Within r2SCAN+U+rVV10, Tl2Ni(H2P2O7)2·2H2O (space group P-1, #2) (at 300 K) is found to have a heat-carrier mean free path (median) of 1.9 nm, a median group velocity of heat-carrying phonons of 1.4 km/s and a τ_median of heat-conducting phonons of 2.6 ps.

Within r2SCAN+U, the magnesium nickel oxide Mg2NiO3 (space group C2/m, #12) (at 300 K) is found to have a heat-carrier mean free path (median) of 87 nm, a median group velocity of heat-carrying phonons of 5.0 km/s and a τ_median of heat-conducting phonons of 16 ps.

the potassium lithium thorium selenide KLiThSe3 (space group Cmcm, #63) (at 300 K) was studied in r2SCAN+rVV10, where its heat-carrier mean free path (median) equals 18 nm, its median group velocity of heat-carrying phonons equals 1.8 km/s and its τ_median of heat-conducting phonons equals 8.6 ps.

MoDyO4Cl (space group C2/m, #12) (at 300 K) was studied in DFT (r2SCAN), where its heat-carrier mean free path (median) equals 15 nm, its median group velocity of heat-carrying phonons equals 2.6 km/s and its τ_median of heat-conducting phonons equals 4.5 ps.

AuK2PO4 (space group P21/m, #11) (at 300 K) was studied in DFT (r2SCAN), where its heat-carrier mean free path (median) equals 14 nm and its median group velocity of heat-carrying phonons equals 1.8 km/s.

Mg2Ag2TeO6 (space group C2/m, #12) (at 600 K) was studied in DFT (r2SCAN), where its heat-carrier mean free path (median) equals 28 nm, its median group velocity of heat-carrying phonons equals 3.6 km/s and its τ_median of heat-conducting phonons equals 11 ps.

Within r2SCAN+rVV10, the barium calcium telluride BaCaTe2 (space group R-3m, #166) (at 600 K) is found to have a heat-carrier mean free path (median) of 13 nm, a median group velocity of heat-carrying phonons of 1.7 km/s and a τ_median of heat-conducting phonons of 6.8 ps.

the zinc manganese iron oxide Zn3MnFe8O16 (space group P-4m2, #115) (at 300 K) was studied in r2SCAN+U, where its heat-carrier mean free path (median) equals 170 nm, its median group velocity of heat-carrying phonons equals 3.7 km/s and its τ_median of heat-conducting phonons equals 32 ps.

Within r2SCAN+rVV10, GaSnON (space group Pca21) (at 600 K) is found to have a heat-carrier mean free path (median) of 130 nm, a median group velocity of heat-carrying phonons of 2.7 km/s and a τ_median of heat-conducting phonons of 41 ps.

grattarolaite (Fe3O7P) (at 300 K) was studied in r2SCAN+U, where its heat-carrier mean free path (median) equals 18 nm, its median group velocity of heat-carrying phonons equals 3.2 km/s and its τ_median of heat-conducting phonons equals 6.0 ps.

Within DFT (r2SCAN), Ca2LaRuO6 (space group P-1) (at 300 K) is found to have a heat-carrier mean free path (median) of 33 nm, a median group velocity of heat-carrying phonons of 3.2 km/s and a τ_median of heat-conducting phonons of 8.3 ps.

Within DFT (r2SCAN), Sr4OF6 (space group P42/nmc, #137) (at 300 K) is found to have a heat-carrier mean free path (median) of 35 nm, a median group velocity of heat-carrying phonons of 2.6 km/s and a τ_median of heat-conducting phonons of 11 ps.

Within r2SCAN+rVV10, BaSrZnP2 (space group Cmc21) (at 600 K) is found to have a heat-carrier mean free path (median) of 9.4 nm, a median group velocity of heat-carrying phonons of 2.3 km/s and a τ_median of heat-conducting phonons of 4.2 ps.

Within r2SCAN+rVV10, La2OTe2 (space group Ibam) (at 300 K) is found to have a heat-carrier mean free path (median) of 21 nm, a median group velocity of heat-carrying phonons of 1.9 km/s and a τ_median of heat-conducting phonons of 9.4 ps.

Within r2SCAN+rVV10, the tantalum selenide Ta2Se (space group P4/nmm, #129) (at 600 K) is found to have a heat-carrier mean free path (median) of 15 nm, a median group velocity of heat-carrying phonons of 1.9 km/s and a τ_median of heat-conducting phonons of 6.6 ps.

the zinc gallium aluminum selenide Zn3GaAlSe6 (space group R3, #146) (at 600 K) was studied in DFT (r2SCAN), where its heat-carrier mean free path (median) equals 66 nm, its median group velocity of heat-carrying phonons equals 2.1 km/s and its τ_median of heat-conducting phonons equals 28 ps.

Al2BeSiN4 (space group I-42m, #121) (at 600 K) was studied in DFT (r2SCAN), where its heat-carrier mean free path (median) equals 42 nm, its median group velocity of heat-carrying phonons equals 5.9 km/s and its τ_median of heat-conducting phonons equals 6.4 ps.

Bi2ErO4Cl (space group P4/mmm, #123) (at 300 K) was studied in DFT (r2SCAN), where its heat-carrier mean free path (median) equals 27 nm, its median group velocity of heat-carrying phonons equals 2.2 km/s and its τ_median of heat-conducting phonons equals 12 ps.

RuAgTeO6 (space group P-31c, #163) (at 600 K) was studied in DFT (r2SCAN), where its heat-carrier mean free path (median) equals 10 nm, its median group velocity of heat-carrying phonons equals 2.5 km/s and its τ_median of heat-conducting phonons equals 4.1 ps.

Si2Se (space group Cmcm) (at 300 K) was studied in r2SCAN+rVV10, where its heat-carrier mean free path (median) equals 51 nm, its median group velocity of heat-carrying phonons equals 3.0 km/s and its τ_median of heat-conducting phonons equals 16 ps.

Within r2SCAN+rVV10, Al2BaSe2S2 (space group Cccm, #66) (at 600 K) is found to have a heat-carrier mean free path (median) of 9.9 nm, a median group velocity of heat-carrying phonons of 2.0 km/s and a τ_median of heat-conducting phonons of 5.4 ps.

Within r2SCAN+rVV10, the silver scandium telluride AgScTe2 (space group P-3m1, #164) (at 300 K) is found to have a heat-carrier mean free path (median) of 2.8 nm, a median group velocity of heat-carrying phonons of 1.8 km/s and a τ_median of heat-conducting phonons of 1.4 ps.

Within r2SCAN+U, the calcium manganese zirconium oxide Ca2MnZrO6 (space group P21/c, #14) (at 300 K) is found to have a heat-carrier mean free path (median) of 38 nm, a median group velocity of heat-carrying phonons of 3.9 km/s and a τ_median of heat-conducting phonons of 7.5 ps.

the zinc cobalt fluoride ZnCoF6 (space group R-3, #148) (at 300 K) was studied in r2SCAN+U, where its heat-carrier mean free path (median) equals 20 nm, its median group velocity of heat-carrying phonons equals 3.2 km/s and its τ_median of heat-conducting phonons equals 6.8 ps.

Within DFT (r2SCAN), AgLa3SiS7 (space group P63, #173) (at 300 K) is found to have a heat-carrier mean free path (median) of 34 nm, a median group velocity of heat-carrying phonons of 2.3 km/s and a τ_median of heat-conducting phonons of 16 ps.

Al4CON2 (space group I-42m, #121) (at 600 K) was studied in DFT (r2SCAN), where its heat-carrier mean free path (median) equals 27 nm, its median group velocity of heat-carrying phonons equals 5.7 km/s and its τ_median of heat-conducting phonons equals 4.5 ps.

Within DFT (r2SCAN), Zn4KSbO7 (space group P63mc, #186) (at 600 K) is found to have a heat-carrier mean free path (median) of 19 nm, a median group velocity of heat-carrying phonons of 2.9 km/s and a τ_median of heat-conducting phonons of 4.7 ps.

Within r2SCAN+rVV10, Sr6TeSe2S3 (space group C2/m) (at 300 K) is found to have a heat-carrier mean free path (median) of 44 nm, a median group velocity of heat-carrying phonons of 2.3 km/s and a τ_median of heat-conducting phonons of 18 ps.

the lanthanum manganese titanium sulfide La2MnTiS6 (space group P21/c, #14) (at 300 K) was studied in DFT (r2SCAN), where its heat-carrier mean free path (median) equals 15 nm, its median group velocity of heat-carrying phonons equals 2.4 km/s and its τ_median of heat-conducting phonons equals 5.5 ps.

AcOBr (space group P4/nmm, #129) (at 300 K) was studied in DFT (r2SCAN), where its heat-carrier mean free path (median) equals 19 nm, its median group velocity of heat-carrying phonons equals 1.9 km/s and its τ_median of heat-conducting phonons equals 11 ps.

Within DFT (r2SCAN), MgCa2BaSi2O8 (space group P-3, #147) (at 600 K) is found to have a heat-carrier mean free path (median) of 2.7 nm, a median group velocity of heat-carrying phonons of 2.7 km/s and a τ_median of heat-conducting phonons of 1.3 ps.

Within DFT (r2SCAN), the palladium boride Pd2B (space group Pnnm, #58) (at 300 K) is found to have a heat-carrier mean free path (median) of 9.7 nm, a median group velocity of heat-carrying phonons of 2.1 km/s and a τ_median of heat-conducting phonons of 4.8 ps.